DFT results

1. Ba₂Sr₃Si₄ (#14): r2SCAN (remark: metallic, and in good metals electrons carry most of the heat) Pugh ratio (K/G) 1.57, longitudinal sound velocity 4.15 km s⁻¹, transverse speed of sound 2.44 km s⁻¹, vm 2.70 km s⁻¹, Debye characteristic temperature 252 K, amorphous limit of the lattice thermal conductivity 0.49 W/mK
2. ordered Sr₀.₈Ba₀.₂S (#139): PBEsol wavenumber of the lowest-lying optical phonon at the Brillouin zone centre (negative if imaginary) 46.42 1/cm, direction-averaged optical dielectric constant 4.884, κl,avg (300 K) 5.853 W/mK, κ_lat ⊥ c at room temperature 6.646 W/mK, κl,avg (300 K, no isotope scattering) 5.885 W/mK, long-wavelength refractive index n∞ averaged over polarisation directions 2.210